Simulation summary

According to a constant relaxation time in r²SCAN with spin-orbit coupling, ScOCl (Pmmn) (temperature: 600, doping: 21) has an n-type Seebeck coefficient S (CRTA, n = 10²¹ cm⁻³, T = 600 K) of -183 μV K⁻¹ and a thermopower at 600 K for hole doping of 10²¹ cm⁻³ within the constant scattering time approximation of 220 μV K⁻¹.
At the a constant relaxation time in r²SCAN with spin-orbit coupling level, HfSeS (P3m1) (temperature: 600, doping: 21) shows an n-type Seebeck coefficient S (CRTA, n = 10²¹ cm⁻³, T = 600 K) of -134 μV K⁻¹ and a thermopower at 600 K for hole doping of 10²¹ cm⁻³ within the constant scattering time approximation of 77 μV K⁻¹.